{"compound": "Ni3Si4", "space_group": "No. 166", "system": "phosphorus interstitial defect", "method": "r2SCAN", "difference in total cell magnetic moment (with minus without one interstitial P atom) [Bohr magnetons]": 0.00}